{"compound": "MgGaF5", "space_group": "C2221, No. 20", "system": "point defect Mg(i)", "method": "r2SCAN with HSE06 band edges", "remark": "further charges may be stable", "ZPL (h⁺ capture at q = +1) [eV]": 5.62, "relaxation energy E_rel (hole capture, initial charge +1) [eV]": 2.51, "⟨ħω⟩ (h⁺ capture, initial q = +1) [meV]": 54, "Huang–Rhys factor (lower bound) for hole capture in the +1 charge state": 46.8, "classical activation barrier to radiationless hole capture at a centre of charge +1 [eV]": 0.96, "photoluminescence peak energy for radiative recombination of a valence-band hole with the defect in charge state +1 [eV]": 3.10}
{"compound": "baddeleyite-type titanium(IV) oxide", "space_group": "P21/c, No. 14", "system": "point defect O(i)", "method": "r2SCAN with HSE06 band edges", "no-phonon line energy for electron trapping by the defect in charge state -1 [eV]": 2.11, "dFC (electron capture, initial charge state -1) [eV]": 1.35, "mean phonon energy of the q → q − 1 electron-capture transition with q = -1 [meV]": 58, "lower bound on the Huang–Rhys factor S for electron capture in charge state -1": 23.4, "classical NMP barrier (e⁻ capture, initial charge state -1) [eV]": 0.11, "PL band maximum ħω_max for radiative capture of a CBM electron in charge state -1 [eV]": 0.76}
{"compound": "Hf2N2Se", "space_group": "P63/mmc, No. 194", "system": "point defect Hf(i)", "method": "r2SCAN with HSE06 band edges", "remark": "further charges may be stable", "no-phonon line energy for electron trapping by the defect in charge state +4 [eV]": 0.90, "dFC (electron capture, initial charge state +4) [eV]": 0.33, "mean phonon energy of the q → q − 1 electron-capture transition with q = +4 [meV]": 48, "lower bound on the Huang–Rhys factor S for electron capture in charge state +4": 6.9, "classical NMP barrier (e⁻ capture, initial charge state +4) [eV]": 0.25, "PL band maximum ħω_max for radiative capture of a CBM electron in charge state +4 [eV]": 0.57}
{"compound": "La3AlO6", "space_group": "Cmc21", "system": "Al on La's site, site 8b at 0.19 0.39 0.04", "method": "r2SCAN with HSE06 band edges", "no-phonon line energy for electron trapping by the defect in charge state +2 [eV]": 4.34, "dFC (electron capture, initial charge state +2) [eV]": 3.54, "mean phonon energy of the q → q − 1 electron-capture transition with q = +2 [meV]": 59, "lower bound on the Huang–Rhys factor S for electron capture in charge state +2": 59.6, "classical NMP barrier (e⁻ capture, initial charge state +2) [eV]": 0.04}
{"compound": "silver indium ditelluride", "space_group": "I-42d, No. 122", "system": "point defect F(Te)", "method": "r2SCAN+rVV10 with HSE06 band edges", "no-phonon line energy for electron trapping by the defect in charge state 0 [eV]": 0.56, "dFC (electron capture, initial charge state 0) [eV]": 0.74, "mean phonon energy of the q → q − 1 electron-capture transition with q = 0 [meV]": 13, "lower bound on the Huang–Rhys factor S for electron capture in charge state 0": 57.3, "classical NMP barrier (e⁻ capture, initial charge state 0) [eV]": 0.01}
{"compound": "orthorhombic silicon(IV) selenide", "system": "point defect Cr(Si)", "method": "r2SCAN+rVV10 with HSE06 band edges", "remark": "further charges may be stable", "no-phonon line energy for electron trapping by the defect in charge state 0 [eV]": 1.43, "mean phonon energy of the q → q − 1 electron-capture transition with q = 0 [meV]": 29}
{"compound": "Bi12TiO20", "space_group": "I23", "system": "Pb on Bi's site", "method": "r2SCAN with HSE06 band edges", "no-phonon line energy for electron trapping by the defect in charge state 0 [eV]": 2.69, "dFC (electron capture, initial charge state 0) [eV]": 0.83, "mean phonon energy of the q → q − 1 electron-capture transition with q = 0 [meV]": 49, "lower bound on the Huang–Rhys factor S for electron capture in charge state 0": 17.1, "classical NMP barrier (e⁻ capture, initial charge state 0) [eV]": 1.04, "PL band maximum ħω_max for radiative capture of a CBM electron in charge state 0 [eV]": 1.86}
{"compound": "tribarium diarsenate", "space_group": "R-3m, No. 166", "system": "point defect V(O), site multiplicity 18, Wyckoff letter h, frac. coords 0.16 0.84 0.57", "method": "r2SCAN with HSE06 band edges", "remark": "further charges may be stable", "no-phonon line energy for electron trapping by the defect in charge state +2 [eV]": 3.47, "dFC (electron capture, initial charge state +2) [eV]": 2.82, "mean phonon energy of the q → q − 1 electron-capture transition with q = +2 [meV]": 27, "lower bound on the Huang–Rhys factor S for electron capture in charge state +2": 103.6, "classical NMP barrier (e⁻ capture, initial charge state +2) [eV]": 0.04}
{"compound": "B2AsP", "space_group": "P-4m2, No. 115", "system": "point defect O(As)", "method": "r2SCAN with HSE06 band edges", "ZPL (h⁺ capture at q = -1) [eV]": 1.36, "relaxation energy E_rel (hole capture, initial charge -1) [eV]": 0.26, "⟨ħω⟩ (h⁺ capture, initial q = -1) [meV]": 51, "Huang–Rhys factor (lower bound) for hole capture in the -1 charge state": 5.2, "classical activation barrier to radiationless hole capture at a centre of charge -1 [eV]": 1.14, "photoluminescence peak energy for radiative recombination of a valence-band hole with the defect in charge state -1 [eV]": 1.10}
{"compound": "Ga2TeS2", "space_group": "Cc", "system": "Te vacancy", "method": "r2SCAN+rVV10 with HSE06 band edges", "remark": "further charges may be stable", "ZPL (h⁺ capture at q = -2) [eV]": 1.55, "relaxation energy E_rel (hole capture, initial charge -2) [eV]": 0.33, "⟨ħω⟩ (h⁺ capture, initial q = -2) [meV]": 27, "Huang–Rhys factor (lower bound) for hole capture in the -2 charge state": 12.2, "classical activation barrier to radiationless hole capture at a centre of charge -2 [eV]": 1.14, "photoluminescence peak energy for radiative recombination of a valence-band hole with the defect in charge state -2 [eV]": 1.22}
{"compound": "cadmium(II) telluride", "system": "point defect Ti(i)", "method": "HSE06 hybrid DFT", "remark": "further charges may be stable", "ZPL (h⁺ capture at q = +1) [eV]": 1.18, "relaxation energy E_rel (hole capture, initial charge +1) [eV]": 0.21, "⟨ħω⟩ (h⁺ capture, initial q = +1) [meV]": 16, "Huang–Rhys factor (lower bound) for hole capture in the +1 charge state": 13.5, "classical activation barrier to radiationless hole capture at a centre of charge +1 [eV]": 1.10, "photoluminescence peak energy for radiative recombination of a valence-band hole with the defect in charge state +1 [eV]": 0.97}
{"compound": "zinc telluride", "system": "point defect O(Te)", "method": "HSE06 hybrid DFT", "ZPL (h⁺ capture at q = -1) [eV]": 1.92, "relaxation energy E_rel (hole capture, initial charge -1) [eV]": 0.18, "⟨ħω⟩ (h⁺ capture, initial q = -1) [meV]": 20, "classical activation barrier to radiationless hole capture at a centre of charge -1 [eV]": 4.12, "photoluminescence peak energy for radiative recombination of a valence-band hole with the defect in charge state -1 [eV]": 1.73, "free-to-bound emission linewidth at 300 K (hole capture in charge state -1) [eV]": 0.23}
{"compound": "Na3AsS3", "space_group": "P213", "system": "interstitial As", "method": "r2SCAN with HSE06 band edges", "no-phonon line energy for electron trapping by the defect in charge state +1 [eV]": 1.83, "dFC (electron capture, initial charge state +1) [eV]": 1.40}
{"compound": "Ba2Mg(BO3)2", "space_group": "R-3m, No. 166", "system": "point defect Be(B)", "method": "r2SCAN with HSE06 band edges", "remark": "further charges may be stable", "no-phonon line energy for electron trapping by the defect in charge state 0 [eV]": 5.28, "dFC (electron capture, initial charge state 0) [eV]": 1.22, "mean phonon energy of the q → q − 1 electron-capture transition with q = 0 [meV]": 65, "lower bound on the Huang–Rhys factor S for electron capture in charge state 0": 18.8, "classical NMP barrier (e⁻ capture, initial charge state 0) [eV]": 3.36, "PL band maximum ħω_max for radiative capture of a CBM electron in charge state 0 [eV]": 4.06}
{"compound": "Zn4V2O9", "space_group": "P21", "system": "interstitial O", "method": "r2SCAN with HSE06 band edges", "ZPL (h⁺ capture at q = -1) [eV]": 2.30, "classical activation barrier to radiationless hole capture at a centre of charge -1 [eV]": 0.04}
{"compound": "Cd4TeSe3", "space_group": "P-43m, No. 215", "system": "point defect V(Te)", "method": "r2SCAN+rVV10 with HSE06 band edges", "no-phonon line energy for electron trapping by the defect in charge state +1 [eV]": 1.15, "mean phonon energy of the q → q − 1 electron-capture transition with q = +1 [meV]": 11}